formula & space group & theory & result \\
\hline
ZrSnGe2 & Cmcm & r²SCAN & volume of the conventional unit cell (16 atoms) 322.7 Å³ \\
NbTiLaO6 & Cc & r²SCAN & unit cell volume 475.6 Å³; number of formula units Z 4 \\